Simulation summary

Within MACE-MPA-0 (machine-learned potential), Al<sub>4</sub>IrRh [C2/m] is found to have a V/N of 14.2 Å³ per atom.